Calculated properties

Zr2TaNbGe2 (P-4m2, No. 115); HSE06; formation energy per atom: -0.79 eV per atom